Calculated properties

With DFT (PBEsol), we obtain for Hf₈Li₃MgN₁₆Zr₄ (space group I4/mmm) (wavelength: 633, thickness: 10) a contrast of the reflectance between polarisations at 633 nm of 4 points, a mean absorption of a small sphere in water from 400 to 700 nm of 6.7 μm² per μm³, a mean absorption of a small sphere in water from 700 to 1350 nm of 30.3 μm² per μm³ and a mean ε2 of the transitions between bands from 800 to 2500 nm of 0.3.
With r2SCAN meta-GGA, we obtain for N₃Sc₂Zr (space group Immm) a contrast of the reflectance between polarisations at 633 nm of 24 points, a mean ε2 of the transitions between bands from 800 to 2500 nm of 0.8, a mean absorption of a small sphere in water from 700 to 1350 nm of 31.78 μm² per μm³ and a mean absorption of a small sphere in water from 400 to 700 nm of 13.0 μm² per μm³.
Calculations on Bi₂Ca₁₁O₁₁ (space group I4/mmm) with r2SCAN meta-GGA yield a contrast of the reflectance between polarisations at 633 nm of 73 points.
Calculations on Ca₃NaNb₄O₁₂ (space group Pm) with r2SCAN meta-GGA yield a contrast of the reflectance between polarisations at 633 nm of 20 points, a mean ε2 of the transitions between bands from 800 to 2500 nm of 1.3, a mean absorption of a small sphere in water from 700 to 1350 nm of 42.8 μm² per μm³ and a mean absorption of a small sphere in water from 400 to 700 nm of 4.3 μm² per μm³.